[DFT (r2SCAN)] Ag₂Fe₂O₅Se₂Sr₃ (#139): convex hull distance ΔE_hull = 0.0 meV atom⁻¹, atomisation energy per atom = 4.75 eV/atom, density ρ = 6.10 g/cc
[DFT (r2SCAN)] In₂Rh₃Sn₂ (#166): cell volume per atom = 18.4 Å3/atom
[r²SCAN with HSE06 band edges] rock-salt barium monoxide, Co_Ba defect, Δμ at the growth limit of lowest defect ΔHf (remark: further charges may be stable): defect formation energy at mid-gap = 1.58 eV
[r²SCAN with HSE06 band edges] CuGaOS (#14), Mg_Ga defect, Δμ at the growth limit of lowest defect ΔHf: defect formation energy at mid-gap = 0.57 eV
[a fit to the RPA's screening (on r²SCAN's bands)] Al₆Ba₄HgO₁₄ (#121): screening wave vector = 1.29 Å⁻¹
[DFT (r2SCAN)] AsHoPd (#62): g(EF) = 0.014 per eV per atom
[GAM] AlPt₂SnSr (#119): cell volume per atom = 22.5 Å3/atom
[DFT (r2SCAN)] 21H-carborundum (#156): high-frequency dielectric constant ε∞ = 6.60, ε_ion = 3.31, refractive index (RI) = 2.57, double refraction = 0.033, sub-bandgap reflectance = 0.193, αel = 3.21 Å³ per formula unit; vs experiment: SiC (moissanite, P63mc): size of the birefringence 0.043 (synthetic); SiC (phase not stated): electronic permittivity 6.7 (approximate); SiC (α, wurtzite, P63mc): refractive index 2.65 (300 K)